[PBEsol, harmonic, at constant volume] Li4NpO5 (space group I4/m): constant-volume heat capacity at 298 K (PBEsol, harmonic approximation) = 198 J/(mol K)
[PET-OMAD-S (machine-learned potential)] fluorite-type BaCl2: lowest ω_opt(Γ) (< 0 if imaginary) = 122.8 cm-1, coefficient of linear expansion at 300 K averaged over the three principal axes = 30.83 ×10⁻⁶ K⁻¹, thermodynamic Grüneisen parameter γth at 300 K = 2.337, constant-pressure heat capacity (Cp) at 300 K = 77.43 J/(mol K), absolute entropy at 298.15 K = 128.01 J/(mol K) [experiment: BaCl2 (Pnma): heat capacity 75.14 J/(mol K), standard entropy 123.68 J/(mol K)]
[PBEsol] Sc4As3P (space group Pm-3m): coefficient of linear expansion at 300 K averaged over the three principal axes = 10.24 ×10⁻⁶ K⁻¹, thermodynamic Grüneisen parameter γth at 300 K = 1.495, constant-pressure heat capacity (Cp) at 300 K = 185.60 J/(mol K), absolute entropy at 298.15 K = 221.36 J/(mol K)
[PET-MAD, harmonic, at constant volume, on a structure that the potential relaxed and DFT didn't] AgBiS2 (space group C2, #5): harmonic heat capacity at 298 K by a learned potential = 95.6 J/(mol K)
[PBEsol, harmonic, at constant volume] Ir6BeSn5B (space group P-62m, #189): constant-volume heat capacity at 298 K (PBEsol, harmonic approximation) = 292 J/(mol K)
[a learned potential, harmonic, on a structure that the potential relaxed and DFT didn't] YNiH3 (space group Cmcm, #63), element: Ni: MLIP ratio of the top to the bottom of the first phonon gap (1 if gapless) = 1.43, vibrational zero-point energy calculated with a machine learning force field = 130.8 meV atom⁻¹, vibrational entropy at 298 K from a machine-learning potential = 72.5 J/(mol K), Ni-projected average phonon frequency ⟨ω⟩ (ML potential) = 161 cm-1, one-dimensional root-mean-square displacement of nickel at 298 K (MLIP) = 0.084 Å
[PET-OMAD-S (machine-learned potential)] hcp Re (space group P63/mmc, #194): lowest ω_opt(Γ) (< 0 if imaginary) = 113.8 cm-1, coefficient of linear expansion at 300 K averaged over the three principal axes = 6.848 ×10⁻⁶ K⁻¹, linear thermal expansivity normal to the c-axis at 300 K = 4.380 ×10⁻⁶ K⁻¹, linear expansion coefficient α∥c at 300 K = 11.78 ×10⁻⁶ K⁻¹, thermodynamic Grüneisen parameter γth at 300 K = 2.474, constant-pressure heat capacity (Cp) at 300 K = 24.47 J/(mol K) [experiment: linear thermal expansion coefficient 6.6 10⁻⁶/K (hexagonal), linear thermal expansion coefficient 7 10⁻⁶/K (in the basal plane, 293 to 1200 K), linear thermal expansion coefficient 6.25 10⁻⁶/K (along c, 293 to 1200 K), Grüneisen parameter 2.44, heat capacity 24.9 J/(mol K) (300 K)]
[PBEsol, quasi-harmonic to first order, at constant pressure] L21 ScPd2Al: constant-pressure heat capacity at 300 K calculated with PBEsol = 98.0 J/(mol K)